| Crystal | Space group | Functional | Result |
|---|---|---|---|
| Ba3NbSb3O | Pnma | r2SCAN+rVV10 | unit cell volume (Z = 4) 1157 Å³ |
| GaIn2PtZr4 | I4mm | PET-MAD-S 1.6 (machine-learned potential) | unit cell volume (Z = 4) 648.0 Å³; volume per atom 20.25 Å³ |
| Ru3IrGe4 | R3 | PBEsol | unit cell volume (hexagonal axes) 343.0 Å³; number of atoms in the cell 24; volume per atom 14.29 Å³ |
| TiMo2Si3 | Amm2 | MS-PBEl | unit cell volume 171.0 Å³; number of atoms in the cell 12 |
| Ga3AgAs2Se2 | P-4m2 | BLYP | unit cell volume 211.3 Å³; number of atoms in the cell 8; volume per atom 26.42 Å³ |
| Li2BeCl4 | I-42m | HSEsol | unit cell volume (Z = 2) 298.0 Å³ |
| MnZrGe | I4/mmm | SevenNet-l3i5 (machine-learned potential) | unit cell volume (12 atoms) 199.0 Å³ |
| Ni2CaSi2 | I4/mmm | r2SCAN+rVV10 | unit cell volume 150.1 Å³; number of formula units Z 2; volume per atom 15.01 Å³ |